Simulation summary

Compound  Symmetry  Method  Result
Nb₁₂PtZn₃  #47  DFT-r2SCAN  computed band gap with SOC 0.00 eV
Y2SnN  R-3m  DFT-PBEsol  wavenumber of the lowest-lying optical phonon at the Brillouin zone centre (negative if imaginary) 86.01 cm⁻¹; phonon-limited basal-plane resistivity at room temperature 16.72 μΩ-cm; c-axis ρe-ph at room temperature 64.42 μΩ-cm; electron-phonon coupling strength λ 0.257; average distance an electron travels between collisions at room temperature 10.22 nm